DFT results

| compound | symmetry | functional | pressure derivative of the average refractive index (dn/dP) [10⁻³ per GPa] | maximum stress-optic constant C [per TPa] | maximum M_2 (longitudinal acoustic mode) [10⁻¹⁵ s³/kg] | maximum Brillouin figure of merit n⁷p²/(ρv) [10⁻⁹ m² s/kg] |
|---|---|---|---|---|---|---|
| orthorhombic K2PdP2 | Cmcm | r2SCAN+rVV10 | 37.32 | 65.1 | 113.58 | 2896.1 |
| orthorhombic LaRhO3 | - | r2SCAN | -5.05 | 30.95 | 28.85 | 492.1 |
| Sr6Mg2(CO4)(BO3)4 | Fd-3 | r2SCAN | 1.61 | 2.71 | 0.28 | 20.4 |
| KF | Fm-3m | r2SCAN+rVV10 | 6.30 | 3.6 | 1.23 | 38.5 |